Computed values

With r²SCAN+rVV10, we obtain for Fm$\bar{3}$m LiI(100) on P4/nmm NaMgAs(001) a work per unit area to separate the interface into two free surfaces of 0.383 J m-2, a shortest distance across the interface of 2.93 Å and an interface dipole of 1.32 eV.
Calculations on a random mixed crystal of NiMn$_x$Rh$_{1-x}$F$_6$ (x = 0.5) (#148) with r²SCAN+U yield a heat of mixing of 0.8 meV atom⁻¹, a symmetric Margules parameter W of 0.027 eV per shared site, a total spin moment per atom of 0.50 μB/atom, a mass density of 4.47 g/cm3 and a volume expansion relative to Vegard's rule of 0.0 %.
With r2SCAN, we obtain for Ba$_5$(AsO$_4$)$_2$(SO$_4$)S (#6) a number of electrons in occupied 5p states per Ba atom of 5.9, a VBM-referenced center of mass of the occupied Ba 5p partial DOS of -12.10 eV, a number of electrons in occupied 4s states per As atom of 0.5, a VBM-referenced center of mass of the occupied As 4s partial DOS of -9.26 eV, a number of electrons in occupied 4p states per As atom of 1.2 and a VBM-referenced center of mass of the occupied As 4p partial DOS of -5.90 eV.
Calculations on Sr$_3$Ni$_4$In$_2$ (#12) with r2SCAN yield an interband contribution to ε$_2$ at 0.5 eV of 66, an interband contribution to ε$_2$ at 0.75 eV of 32, an interband contribution to ε$_2$ at 1 eV of 18, an interband contribution to ε$_2$ at 1.25 eV of 17, an interband contribution to ε$_2$ at 1.5 eV of 16 and an interband contribution to ε$_2$ at 2 eV of 13.
Calculations on Li$_3$Pd$_4$Sb (#139) with HSE06 yield a theoretical SOC-corrected band gap of 0.00 eV.
Calculations on dilute-limit Sc incorporation in NiPdGe (#129) with r2SCAN (remark: it replaces Ge) yield a heat of solution ΔH$_{sol}$ at the solubility limit of 1.22 eV and a misfit volume ΔV of 5.9 Å³ per solute atom.
With r²SCAN shifted to the HSE06 gap, we obtain for PtPdK2O4 (No. 38) a static index of refraction (electronic only) of 2.49, an ε$_∞$ of 6.19, a static electronic birefringence of 1.679, an optical birefringence at 589 nm of 0.509, a direct absorption onset at α = 1 μm⁻¹ of 1.66 eV and a theoretical absorption onset relative to the band gap of 0.07 eV.
With r2SCAN, we obtain for chalcopyrite Ga$_2$AsP (#122) (remark: signs depend on the cell's orientation) a piezoelectric stress coefficient e$_{14}$ of 0.19 C/m2 and a piezoelectric stress coefficient e$_{36}$ of 0.19 C/m2.
Calculations on Re(0001) on VN(110) (rock salt structure) with r²SCAN+rVV10 yield a reversible work per unit area to separate the interface into two free surfaces of 4.07 J m-2, a work of adhesion (limited to the metal's work of cohesion) of 4.07 J m-2, a contact angle θ of 74.4 degrees and an interface distance d$_{int}$ of 1.88 Å.
With r²SCAN+rVV10, we obtain for BaSrMgTe3 (Pnma) (at 300 K) a median free path of the heat carriers of 13 nm, a median group velocity v$_g$ of the heat carriers of 1.6 km s⁻¹ and a median heat-carrier lifetime of 7.5 ps.
Calculations on Fm$\bar{3}$m Al(111) on P6$_3$/mmc Nb$_4$AlC$_3$(0001) with r²SCAN+rVV10 yield a work per unit area to separate the interface into two free surfaces of 3.69 J m-2, a shortest distance across the interface of 2.71 Å and a work function of Al minus that of Nb$_4$AlC$_3$ of -0.582 eV.
With r²SCAN+rVV10, we obtain for AlKRb2Cl6 (No. 225) a volume per atom of 28.3 Å³/atom.
With r2SCAN, we obtain for BiAlAu6Ba2 (No. 166) an electronic density of states at the Fermi level N(E$_F$) of 0.34 per eV per atom.
With r2SCAN, we obtain for the Ba$_2$MnB$_2$O$_6$ (010) surface (#12) (8.0 Å thick) (remark: not the ground state) a surface ionisation energy of 4.18 eV.
Calculations on Gd$_2$H$_2$ICl$_3$ (#156) with r²SCAN+rVV10 yield a Gd-projected spin moment magnitude from a calculation with spin-orbit coupling of 6.82 μ_B.
Calculations on F on O's site in CaGeSiO5 (C2/c) (site 4e at 0 0.07 0.25, in the growth that favours it most) with r²SCAN with HSE06 band edges yield an E$_{form}$ (E$_F$ at midgap) of 0.55 eV.